Computed values

| formula | symmetry | case | functional | result |
|---|---|---|---|---|
| K2Li2PaSe4 | C2/m | - | r2SCAN+rVV10 | electron density of states mass 10 m_e; effective density of conduction states at 300 K 7.9e+20 per cm³; distance to the next conduction band of its spin 0.13 eV; hole density of states mass 25 m_e; effective density of valence states at 300 K 3.1e+21 per cm³; distance to the next valence band of its spin 1.68 eV |
| C$_{8}$H$_{12}$MnN$_{10}$O$_{2}$ | #9 | - | r2SCAN+rVV10 | energy above hull 203 meV/atom; cohesive energy 4.65 eV/atom; density 1.74 g/cm³ |
| PdAg$_{5}$ | #65 | (100) plane strained biaxially by +2.4% | HSE06 hybrid DFT | lowest optical phonon at the zone centre (negative if imaginary) 77.98 cm⁻¹ |
| CaRhPdGe$_{2}$ | #119 | - | r2SCAN meta-GGA | nearest neighbours (Pd–Ge) 2.47 Å; nearest neighbours (Rh–Ge) 2.47 Å; nearest neighbours (Ca–Ge) 3.22 Å |
| ZrAu$_{4}$Al$_{2}$ | #62 | - | r2SCAN meta-GGA | field gradient Vzz (Zr) 5.43 ×10²¹ V/m²; field gradient's asymmetry (Zr) 0.09; quadrupole coupling size (Zr) 23.1 MHz; highest NQR line (Zr) 6.92 MHz |
| TlGeF5 | C2/c | - | r2SCAN meta-GGA | electrons per atom (filled shells, Ge 4p) 0.7; band centre from the valence band top (filled shells, Ge 4p) -5.11 eV; electrons per atom (filled shells, F 2p) 5.6; band centre from the valence band top (filled shells, F 2p) -3.07 eV |
| Cu₂MnAlSe₄ | I-4 | - | r2SCAN meta-GGA | states at the Fermi level per eV per atom of its element (Cu 3d) 0.56; states at the Fermi level per eV per atom of its element (Mn 3d) 0.22; states at the Fermi level per eV per atom of its element (Al 3p) 0.032; states at the Fermi level per eV per atom of its element (Se 4p) 0.43 |
| AgGa3Cr8Se16 | P-4m2 | - | HSE06 hybrid DFT | theoretical band gap 0.00 eV |
| Sc3Au5 | P4/mmm | - | r2SCAN meta-GGA | net moment 0.00 μB/atom |
| NiCrO4 | Cmcm | at 300 K | r2SCAN+U | lattice thermal conductivity (a) 15 W/(m K); lattice thermal conductivity (b) 11 W/(m K); lattice thermal conductivity (c) 12 W/(m K) |
| CrP$_{2}$O$_{6}$ | #15 | - | HSE06 hybrid DFT | sizes of the largest moments within atomic spheres (Cr) 3.18 μB |
| PbRhPuO6 | P-31c | - | r2SCAN+U | mean Bader basin volume (Pb) 21.8 Å³; mean Bader basin volume (Rh) 11.5 Å³; mean Bader basin volume (Pu) 13.4 Å³; mean Bader basin volume (O) 14.2 Å³ |